First-principles data

When monoclinic Ta2WVO8 in P2/m, No. 10 is calculated with SevenNet-l3i5 (machine-learned potential) (remark: doubtful: it relaxed to a cell whose proportions differ from the given one's by over 8%), the conventional cell volume (Z = 1) is 145.7 Å³.
We ran rev-vdW-DF2 on orthorhombic In3B3N4P2 in Amm2, No. 38 and found that its volume of the unit cell is 374.2 Å³ and its number of atoms in the cell is 24.
We ran DFT (PBE) on tetragonal ordered Cs1.4Rb0.6Se in I-4m2, No. 119 and found that its cell volume V (30 atoms) is 1481 Å³.
We ran PET-OMat-S (machine-learned potential) on WMoN2 in P-3m1 and found that its unit cell volume is 40.50 Å³ and its number of formula units Z is 1.
We ran DFT (r2SCAN) on Ni3Te4 in C2/m and found that its conventional cell volume is 284.8 Å³ and its number of atoms in the cell is 14.
We ran DFT (PBE) on cubic Yb in Fm-3m, No. 225 and found that its unit-cell volume is 142.6 Å³ and its number of atoms in the cell is 4.
When triclinic Al2Ga2PAs2Sb in P1, No. 1 is calculated with r2SCANh, the unit-cell volume is 187.6 Å³, the number of formula units Z is 1 and the volume per atom is 23.45 Å³.
When triclinic CaY7Cr8Te8O48 in P-1, No. 2 is calculated with r2SCAN+U, the volume of the conventional unit cell is 884.9 Å³, the number of formula units Z is 1 and the volume per atom is 12.29 Å³.
We ran MACE-MPA-0+D3(BJ) (machine-learned potential) on MgHfIrGa in F-43m and found that its volume of the unit cell is 255.4 Å³ and its number of formula units Z is 4.
We ran PET-MAD-S 1.6 (machine-learned potential) on tetragonal PbSnCdSe3 in I4mm, No. 107 and found that its cell volume is 323.6 Å³ and its number of formula units Z is 2.
When monoclinic La2MgTiO6 in P21/c, No. 14 is calculated with HSEsol, the conventional cell volume is 237.0 Å³ and the number of atoms in the cell is 20.
We ran MACE-MPA-0 (machine-learned potential) on tetragonal AgIn2Sb in P4/mmm, No. 123 and found that its volume of the conventional unit cell (Z = 1) is 107.9 Å³ and its volume per atom is 26.97 Å³.
When rhombohedral NiB2SiO6 in R-3, No. 148 is calculated with DFT (PBEsol), the unit cell volume (hexagonal axes) is 239.9 Å³, the number of atoms in the cell is 30 and the volume per atom is 7.997 Å³.
We ran optB88-vdW on L12 FePd3 in Pm-3m, No. 221 and found that its volume of the unit cell is 58.68 Å³ and its number of formula units Z is 1.
We ran r2SCAN+U on trigonal GdCu3(OH)6Cl3 in P-3m1, No. 164 and found that its conventional cell volume is 225.2 Å³ and its number of formula units Z is 1.
When monoclinic KSb in P21/c, No. 14 is calculated with r2SCAN+D3, the cell volume (Z = 8) is 596.2 Å³.
When KHfTe2 in R3m is calculated with hybrid DFT (HSE06), the unit cell volume (hexagonal axes) is 371.6 Å³ and the number of formula units Z is 3.
We ran DFT (PBEsol) on monoclinic Mg2AgZn2Hg in C2/m, No. 12 and found that its unit cell volume (12 atoms) is 215.0 Å³ and its volume per atom is 17.92 Å³.
We ran DFT (r2SCAN) on tetragonal FeCoAg2 in P4/mmm, No. 123 and found that its volume of the conventional unit cell (8 atoms) is 116.6 Å³ and its volume per atom is 14.57 Å³.
We ran DFT (PBE) on monoclinic RbMg4YSb4 in P2/m, No. 10 and found that its conventional cell volume (Z = 1) is 303.9 Å³ and its volume per atom is 30.39 Å³.
We ran DFT (PBEsol) on Ba3ZrSnPbO9 in P3m1 and found that its unit cell volume (15 atoms) is 220.6 Å³.
We ran r2SCAN+rVV10 on monoclinic Mg6(NO3)(OH)7F4 in P21, No. 4 and found that its volume of the conventional unit cell (Z = 2) is 529.8 Å³ and its volume per atom is 9.460 Å³.
We ran hybrid DFT (HSE06) on orthorhombic Nb5W3 in Cmmm, No. 65 and found that its unit-cell volume (16 atoms) is 270.0 Å³.
When monoclinic NiSb2Si2O10 in P21/c, No. 14 is calculated with r2SCAN+U, the unit cell volume is 360.9 Å³ and the number of atoms in the cell is 30.
When columbite CoNb2O6 is calculated with PBE0, the volume of the conventional unit cell (Z = 4) is 408.2 Å³ and the volume per atom is 11.34 Å³.
We ran SevenNet-l3i5 (machine-learned potential) on NiTe in I4/m and found that its unit cell volume is 316.1 Å³, its number of formula units Z is 8 and its volume per atom is 19.76 Å³.
We ran SevenNet-0+D3(BJ) (machine-learned potential) on orthorhombic SnSiO4 in Pnc2, No. 30 and found that its cell volume is 123.6 Å³ and its number of formula units Z is 2.
We ran r2SCAN+U+rVV10 on monoclinic Cu3(SeO3)2F2 in C2/m, No. 12 and found that its volume of the conventional unit cell (26 atoms) is 339.6 Å³.
When Ra3PbO in R-3 is calculated with DFT (r2SCAN), the unit cell volume (hexagonal axes) is 1232 Å³, the number of atoms in the cell is 30 and the volume per atom is 41.07 Å³.
When PbRhIO6 in P312 is calculated with DFT (r2SCAN), the unit-cell volume is 127.9 Å³ and the number of atoms in the cell is 9.
When tetragonal Cu2InO4 in I41/a, No. 88 is calculated with r2SCAN+rVV10, the volume of the conventional unit cell (28 atoms) is 285.6 Å³.
We ran DFT (r2SCAN) on triclinic TaSiO4 in P1, No. 1 and found that its cell volume V is 500.4 Å³, its number of atoms in the cell is 36 and its volume per atom is 13.90 Å³.